First-principles data

| formula | space group | case | method | net moment [μB per atom] |
|---|---|---|---|---|
| Zr$_3$Mn$_2$Zn (110) | No. 123 | 4.5 Å film | DFT-PBEsol | 0.4 |
| AlWN$_3$ | No. 148 | - | DFT-r2SCAN | 0.0 |